Calculated properties

Formula & Space group & Method & Result & experimental value \\
\hline
tetragonal Ag5 La4 Sb7 & I$\bar{4}$2m & r²SCAN+rVV10 & energy above the convex hull 44 meV atom⁻¹; cohesive energy of the solid 4.06 eV/atom; density of states at the Fermi level 0.16 per eV per atom; bare electronic specific heat coefficient γ 6.1 mJ/(mol K²); ρ 7.76 g/cm³; ΔE$_{f}$ with SOC -0.794 eV/atom & - \\
Ti4Sn2CP & P-3m1 & DFT (r2SCAN) & energy above the convex hull 69 meV atom⁻¹; cohesive energy of the solid 5.31 eV/atom; density of states at the Fermi level 0.53 per eV per atom; bare electronic specific heat coefficient γ 10.00 mJ/(mol K²); ρ 5.99 g/cm³; ΔE$_{f}$ with SOC -0.779 eV/atom & - \\
FeNi2 & Cm & DFT (r2SCAN) & energy above the convex hull 92 meV atom⁻¹; cohesive energy of the solid 4.69 eV/atom; density of states at the Fermi level 0.79 per eV per atom; bare electronic specific heat coefficient γ 5.61 mJ/(mol K²); ρ 8.74 g/cm³ & FeNi2 (awaruite, Pm-3m): density 8.1 g/cm³ (natural mineral, specific gravity, minor Co, S and SiO2) \\
Ca2Zn6Ge3 & P-62m & DFT (r2SCAN) & energy above the convex hull 0.0 meV atom⁻¹; cohesive energy of the solid 2.61 eV/atom; density of states at the Fermi level 0.18 per eV per atom; bare electronic specific heat coefficient γ 4.7 mJ/(mol K²); ρ 5.59 g/cm³ & - \\
orthorhombic Mg6 Mn1 Rh5 & Cmmm & DFT (r2SCAN) & energy above the convex hull 13 meV atom⁻¹; cohesive energy of the solid 3.83 eV/atom; density of states at the Fermi level 0.33 per eV per atom; bare electronic specific heat coefficient γ 9.4 mJ/(mol K²); ρ 6.53 g/cm³ & - \\
CaAu6Zn6 & Immm & DFT (r2SCAN) & energy above the convex hull 0.0 meV atom⁻¹; cohesive energy of the solid 2.79 eV/atom; density of states at the Fermi level 0.27 per eV per atom; bare electronic specific heat coefficient γ 8.2 mJ/(mol K²); ρ 12.36 g/cm³; ΔE$_{f}$ with SOC -0.372 eV/atom & - \\
monoclinic Np1 Rb2 Se4 Tl1 & P2/m & r²SCAN+rVV10 & energy above the convex hull 54 meV atom⁻¹; cohesive energy of the solid 3.72 eV/atom; density of states at the Fermi level 0.24 per eV per atom; bare electronic specific heat coefficient γ 4.56 mJ/(mol K²); ρ 6.12 g/cm³; ΔE$_{f}$ with SOC -1.230 eV/atom & - \\
hexagonal Al5 Mg4 & P6$_{3}$/mmc & DFT (r2SCAN) & energy above the convex hull 88 meV atom⁻¹; cohesive energy of the solid 2.68 eV/atom; density of states at the Fermi level 0.41 per eV per atom; bare electronic specific heat coefficient γ 8.73 mJ/(mol K²); ρ 2.06 g/cm³ & - \\
tetragonal Ag1 C1 Ti2 Zr1 & P4/mmm & DFT (r2SCAN) & energy above the convex hull 91 meV atom⁻¹; cohesive energy of the solid 5.52 eV/atom; density of states at the Fermi level 0.53 per eV per atom; bare electronic specific heat coefficient γ 6.25 mJ/(mol K²); ρ 6.37 g/cm³ & - \\
triclinic Ru1 Ta2 Te4 & P$\bar{1}$ & r²SCAN+rVV10 & energy above the convex hull 11 meV atom⁻¹; cohesive energy of the solid 5.18 eV/atom; density of states at the Fermi level 0.42 per eV per atom; bare electronic specific heat coefficient γ 6.93 mJ/(mol K²); ρ 8.80 g/cm³; ΔE$_{f}$ with SOC -0.410 eV/atom & - \\
monoclinic Au3 Cu5 Zn3 & Cm & DFT (r2SCAN) & energy above the convex hull 67 meV atom⁻¹; cohesive energy of the solid 3.17 eV/atom; density of states at the Fermi level 0.27 per eV per atom; bare electronic specific heat coefficient γ 6.9 mJ/(mol K²); ρ 11.74 g/cm³; ΔE$_{f}$ with SOC -0.075 eV/atom & - \\
monoclinic Ag8 Ga2 Zn3 & C2/m & DFT (r2SCAN) & energy above the convex hull 81 meV atom⁻¹; cohesive energy of the solid 2.50 eV/atom; density of states at the Fermi level 0.26 per eV per atom; bare electronic specific heat coefficient γ 8.1 mJ/(mol K²); ρ 8.81 g/cm³ & - \\